DFT results

## monoclinic Mg$_{5}$VO$_{6}$ (space group C2/m, #12)
r²SCAN+U results
largest magnetic moment from the spin density integrated over an atomic sphere: 2.24 μ_B